Simulation summary

crystal  symmetry  system  functional  lowest zone-center optical phonon frequency (negative if imaginary) [1/cm]
LaZrAs (lanthanum zirconium arsenide)  P4/nmm, no. 129  -  HSEsol  89.79
C₂₂H₁₉NOSe  P1, no. 1  P = 1 GPa  rVV10  44.77